First-principles data

When TaNiSi (F-43m) is calculated with mBEEF, the volume of the conventional unit cell (12 atoms) is 174.3 Å³.

We ran PBE+U on KHg3NiF9 (P-6c2) and found that its unit cell volume is 541.0 Å³ and its number of atoms in the cell is 28.